DFT results

Zn2CrAl3O8 (R-3m, No. 166) was studied in DFT (PBEsol), where its unit-cell volume (hexagonal axes, Z = 3) equals 405.8 Å³. GeSnSi2O8 (Immm, No. 71) was studied in DFT-LDA, where its conventional cell volume (24 atoms) equals 218.2 Å³. Within rev-vdW-DF2, Ni10As2TeSe3 (Amm2, No. 38) is found to have a cell volume of 479.3 Å³, a number of formula units Z of 2 and a volume per atom of 14.98 Å³. Co2Au2InSb (P-6m2, No. 187) was studied in SevenNet-l3i5 (machine-learned potential), where its unit cell volume (Z = 1) equals 100.1 Å³. Within rVV10, PdNb2S4TeSe (Cm) is found to have a unit cell volume (18 atoms) of 392.7 Å³. La8RuIr2Pt (P2/m, No. 10) was studied in r2SCAN meta-GGA, where its unit cell volume (Z = 1) equals 404.0 Å³. Within SevenNet-0 (machine-learned potential), FePtGa2 (P4/mmm) is found to have a volume of the conventional unit cell of 55.14 Å³, a number of atoms in the cell of 4 and a volume per atom of 13.79 Å³. PtPdAgGa (Cmm2, No. 35) was studied in r2SCAN meta-GGA, where its volume of the unit cell (Z = 2) equals 122.3 Å³ and its volume per atom equals 15.29 Å³.